DFT results

| formula | symmetry | theory | calculated minimum direct band gap [eV] | calculated E_gap with SO coupling [eV] | calculated spin-orbit-corrected direct band-gap energy [eV] |
|---|---|---|---|---|---|
| LaAgMo2O8 | I-4 | HSE06 hybrid DFT | 4.07 | 3.87 | 3.91 |